DFT results

## NaTl4Np3O12 (#229)
r2SCAN results
DOS at EF with SOC: 0.70 per eV per atom